formula, space group, functional, result
SrPtGa, "P2_13, #198", DFT-r2SCAN, volume of the unit cell (12 atoms) 301.3 Å³
Ti2Co, "I4/mcm, #140", DFT-r2SCAN, conventional cell volume 176.7 Å³; number of atoms in the cell 12
GeSi7, "I-42m, #121", CHGNet 0.3.0 (machine-learned potential), unit cell volume 332.9 Å³; number of formula units Z 2; volume per atom 20.81 Å³
thallium tetrathiophosphate (Tl3PS4), "Pnma, #62", r2SCANh, unit cell volume (32 atoms) 889.6 Å³; volume per atom 27.80 Å³